Calculated properties

crystal & space group & method & net magnetic moment [μB per atom] \\
\hline
monoclinic CoC$_{6}$O$_{2}$N$_{6}$H$_{8}$ & C2/m & r2SCAN+rVV10 & 0.13 \\